A-type Y2O3 (P-3m1), (10-11) surface, ending in half a plane of O over Y | r2SCAN meta-GGA | surface energy σ: 1.24 J m-2 [lab value: Y2O3 (cubic, Ia-3): mean surface energy 1.66 J/m² (surface enthalpy)]
tantalum molybdenum carbide (Ta₂Mo₂C₃) (C2/m), (010) face, t_film = 4.6 Å | r2SCAN+D3(BJ) | surface energy σ: 3.58 J m-2
Pt-Al compound Pt₈Al (I4/mmm), (211) face | r2SCAN meta-GGA | surface energy σ: 1.93 J m-2
Ti-Pt-Au compound TiPtAu (P4/nmm), (100) face, t_film = 10.1 Å | GGA-PBEsol | surface energy σ: 2.36 J m-2
barium magnesium oxide (BaMgO₂) (P3₁21), (101̄0) face | r2SCAN meta-GGA | surface energy σ: 1.05 J m-2
tantalum cobalt arsenide (TaCoAs₂) (Pnma), (201) face, NSP calculation | GGA-PBEsol | surface energy σ: 1.05 J m-2
PtAgBi2 (P-3m1), (10-10) surface | r2SCAN+rVV10 | surface energy σ: 0.84 J m-2
strontium iridium oxide (Sr₂Ir₃O₈) (C2/m), (111) face | r2SCAN meta-GGA | surface energy σ: 0.99 J m-2